DFT results

[r2SCAN] MgSr (Pm-3m): highest phonon energy = 21 meV
[r2SCAN] Pd5ZnS (P4/mmm): highest phonon energy = 36 meV
[PBEsol+SOC] Al3Hf4 (P6/mmm): highest phonon energy = 53 meV
[r2SCAN] ZrHf2N (Cmmm): highest phonon energy = 76 meV
[r2SCAN] Ta3Sn (Pm-3n): highest phonon energy = 25 meV